At the r2SCAN level, orthorhombic BaGa₅Pt₃ (Cmcm) shows an energy above the hull (EAH) of 26 meV atom⁻¹, a cohesive energy Ec of 4.43 eV atom⁻¹, a total density of states (TDOS) at EF of 0.37 per eV per atom, an unenhanced Sommerfeld coefficient γ of 7.92 mJ/(mol K²), a ρ of 10.15 g/cm^3 and a ΔEf with SOC of -0.717 eV atom⁻¹.
At the r2SCAN level, vimsite (B₂CaH₄O₆) shows a Cv (T = 50 K) of 17 J/(mol K), a Cv (T = 100 K) of 52 J/(mol K), a Cv (T = 200 K) of 112 J/(mol K), a Cv (T = 298 K) of 159 J/(mol K), a Cv (T = 600 K) of 237 J/(mol K) and a Cv (T = 1000 K) of 273 J/(mol K).
At the r2SCAN+U level, orthorhombic Ba₂Mn₃O₇Y (Pmmm) shows an energy above the hull (EAH) of 32 meV atom⁻¹, a total density of states (TDOS) at EF of 0.10 per eV per atom, an unenhanced Sommerfeld coefficient γ of 3.1 mJ/(mol K²) and a ρ of 5.88 g/cm^3.
At the r2SCAN level, monoclinic BaLaPd₂ (P2₁/m) shows an energy above the hull (EAH) of 0.0 meV atom⁻¹, a cohesive energy Ec of 4.26 eV atom⁻¹, a total density of states (TDOS) at EF of 0.63 per eV per atom, an unenhanced Sommerfeld coefficient γ of 5.96 mJ/(mol K²) and a ρ of 7.20 g/cm^3.
At the r2SCAN level, La3Ag4In7 (C2/m) shows an energy above the hull (EAH) of 0.0 meV atom⁻¹, a cohesive energy Ec of 3.33 eV atom⁻¹, a total density of states (TDOS) at EF of 0.44 per eV per atom, an unenhanced Sommerfeld coefficient γ of 14.4 mJ/(mol K²) and a ρ of 7.92 g/cm^3.
At the r2SCAN level, orthorhombic IrO₄Ru (Cmmm) shows an energy above the hull (EAH) of 0.0 meV atom⁻¹, a cohesive energy Ec of 5.21 eV atom⁻¹, a total density of states (TDOS) at EF of 0.35 per eV per atom, an unenhanced Sommerfeld coefficient γ of 4.86 mJ/(mol K²), a ρ of 9.39 g/cm^3 and a ΔEf with SOC of -1.098 eV atom⁻¹.
According to r2SCAN+U, monoclinic BaMn₂O₁₄Si₄Sr₂ (C2) has a lattice vibrational entropy at 50 K of 25 J/(mol K), a lattice vibrational entropy at 100 K of 99 J/(mol K), a lattice vibrational entropy at 200 K of 262 J/(mol K), a lattice vibrational entropy at 298 K of 405 J/(mol K), a lattice vibrational entropy at 600 K of 727 J/(mol K) and a lattice vibrational entropy at 1000 K of 998 J/(mol K).
At the PBEsol+DMFT level, orthorhombic CaLa₂Mg₃Ni₄ (C222) (on the lattice of CaMg3La2Pt4) shows an electronic heat capacity coefficient of 18.20 mJ/(mol K²).